Computed values

La5Pb4 (Pnma) by r²SCAN -> spin contribution to the total magnetic moment with SOC 0.67 μB per formula unit
Np3O10Rb4 (I4/mmm, #139) by r2SCAN+U -> spin contribution to the total magnetic moment with SOC 4.72 μB per formula unit
Li5Ni3O10Sn2 (P-1, #2) by r2SCAN+U -> spin contribution to the total magnetic moment with SOC 5.00 μB per formula unit
LaO12Ta4 (Im-3m, #229) by r²SCAN -> spin contribution to the total magnetic moment with SOC 0.99 μB per formula unit